Calculated properties

With r²SCAN, we obtain for the Sr-Pt compound Sr2Pt3 (Cmce, #64) a reflectance at 450 nm of 44 %, a reflectance at 550 nm of 45 %, a reflectance at 633 nm of 43 % and a reflectance at 650 nm of 43 %.
With r2SCAN+rVV10, we obtain for the barium strontium platinum germanide BaSrPtGe (R3m, #160) a Drude plasma energy ħΩ_p of 2.44 eV, an rms Fermi velocity ⟨v_F²⟩^(1/2) of 4.34 ×10⁵ m/s, a ρ0λ product of 43.8 ×10⁻¹⁶ Ω m², a ħω_p,min of 0.61 eV, a maximum plasma energy ħω_p of 2.96 eV and a ρ × λ (best axis) of 30.8 ×10⁻¹⁶ Ω m².
Calculations on the Zn vacancy in Zn5TeSe4 (I-4m2, #119) (Wyck. 4e, frac. coords [0, 0, 0.19]) with r2SCAN with HSE06 band edges (remark: further charges may be stable) yield a (1-/2-) level relative to the valence band maximum of 1.19 eV and a (1-/2-) level's depth below the conduction band minimum of 0.88 eV.
With GGA-PBEsol, we obtain for the lutetium iron copper oxide LuFe4Cu3O12 (Im-3, #204) (remark: doubtful) a DOS spin polarization near EF of -32.23 %.
With r²SCAN, we obtain for the Cr-Rh compound CrRh3 (P63/mmc, #194) a Fermi-level DOS projected onto Cr 3d orbitals (per eV per Cr atom) of 1.11 and a Fermi-level DOS projected onto Rh 4d orbitals (per eV per Rh atom) of 0.92.
Calculations on the Nb-Pd-Pt compound Nb2Pd8Pt (C2/m, #12) with r²SCAN yield a volume-normalized absorption cross section of a small nanosphere in water (400–700 nm) of 8.6 μm²/μm³ and a volume-normalized absorption cross section of a small nanosphere in water (700–1350 nm) of 3.2 μm²/μm³.
With r2SCAN+U, we obtain for the yttrium tungsten oxide Y3WO7 (Cmcm, #63) a W local moment of 0.45 Bohr magnetons.
With r2SCAN with spin–orbit coupling, we obtain for Ag2HgSnSe2S2 (C2, #5) (remark: The undoped crystal's own electrons and holes change the coefficient by 10 μV/K or more up to 10¹⁸ per cm³ at 300 K, up to 10¹⁹ at 600 K and up to 10²⁰ at 900 K, and the second set's often at heavier doping and lower temperature too. Those values, of which some even have their sign reversed, hang on the gap, and on giving electrons and holes the same relaxation time. r2SCAN usually makes a gap too narrow. HSE06 gives these bands a gap of 0.74 eV) a Seebeck coefficient S of the undoped material in its most conductive direction at 300 K of -286 μV/K, a Seebeck coefficient S of the undoped material in its most conductive direction at 600 K of -135 μV/K, a Seebeck coefficient S of the undoped material in its most conductive direction at 900 K of -92 μV/K, a S (undoped, second-best conducting axis, 300 K) of -275 μV/K, a S (undoped, second-best conducting axis, 600 K) of -130 μV/K and a S (undoped, second-best conducting axis, 900 K) of -90 μV/K.
Calculations on the Y-Ag-Sn compound YAg2Sn (Pmmn, #59) with r²SCAN yield an E_form of -0.40 eV per atom.
With r²SCAN, we obtain for the Zr-Co-Bi compound Zr2CoBi (P21/m, #11) an average atomic basin volume of zirconium from Bader analysis of 16.2 Å3, an average atomic basin volume of cobalt from Bader analysis of 20.5 Å3 and an average atomic basin volume of bismuth from Bader analysis of 31.1 Å3.
With r2SCAN+U, we obtain for monoclinic Nd2O3 (remark: 4f levels left out) a calculated bandgap of 4.11 eV. As measured, Nd2O3 (P-3m1) has a band gap of 4.6 eV.
With r2SCAN+rVV10, we obtain for Fr2Hg3Cl8 (Cm) a calculated Eg^dir of 2.69 eV, a calculated electronic band gap Eg with SOC included of 2.66 eV and a calculated lowest direct energy gap with spin–orbit effects of 2.66 eV.
With r2SCAN with HSE06 band edges, we obtain for Ti5Si3 on top of GaN(10-10) (remark: this method failed its lab check) an n-type Schottky barrier height of 0.77 eV and a p-type Schottky barrier height of 2.38 eV.
Calculations on the Co-V-Ga compound Co2VGa (Fm-3m, #225) with r²SCAN yield a reflectance at 450 nm of 63 %, a reflectance at 550 nm of 64 %, a reflectance at 633 nm of 65 % and a reflectance at 650 nm of 63 %.
Calculations on Sb substituting for As (site 3 of 3) in Al7P2As5 (Imm2) (1 in 10) with r²SCAN yield a calculated width of the largest electronic gap close to EF of 1.473 eV and a calculated energy separation between the highest filled and lowest empty states of 1.473 eV.
Calculations on zinc-blende ZnTe(100) with a bcc Cr(100) overlayer, lattice match 2 with r2SCAN+rVV10 (remark: this method failed a lab check: work of separation) yield a work of separation W_sep of 1.38 J/m2.
With r2SCAN+rVV10, we obtain for the lanthanum aluminum selenide La6Al3Se14 (P3, #143) a density of electronic states at εF of 0.33 per eV per atom.
With r²SCAN, we obtain for the Sc-Zn-In compound Sc2Zn3In3 (Pm, #6) an interband imaginary permittivity ε″ at 0.5 eV of 49, an interband imaginary permittivity ε″ at 0.75 eV of 42, an interband imaginary permittivity ε″ at 1 eV of 36, an interband imaginary permittivity ε″ at 1.25 eV of 36, an interband imaginary permittivity ε″ at 1.5 eV of 31 and an interband imaginary permittivity ε″ at 2 eV of 24.
With HSE, we obtain for ZnInAsSe (R3m, #160) a calculated bandgap of 1.03 eV.
Calculations on monolayer MoSSe (S side down) on W(100) with r2SCAN+rVV10 (remark: the sheet didn't stay whole) yield an unrelaxed work of separation W_sep of 3.16 J/m2, an interface distance d of 2.04 Å, a contact work function of 4.21 eV and a sheet-induced vacuum level shift of 0.0751 eV.
With r²SCAN, we obtain for the barium gold antimonide Ba2Au7Sb (P-4m2, #115) a total DOS at the Fermi energy calculated with SOC of 0.31 per eV per atom.
With GGA-PBEsol, we obtain for Ag4TiTe3S (Cm, #8) (remark: doubtful) an average ε∞ of 10.49 and a mean long-wavelength refractive index of 3.238.
Calculations on P213 PtAl(100) on Fm-3m RbI(100) with r2SCAN+rVV10 with HSE06 band edges (remark: this method failed a lab check: a barrier's change between two metals on one substrate) yield an n-type Schottky barrier height of 1.92 eV and a p-type Schottky barrier height of 2.69 eV.
Calculations on CaIr2Ge2 (I4/mmm) with r²SCAN yield a Tc (μ* = 0.10) of 0.00 K and a Tc (μ* = 0.16) of 0.00 K.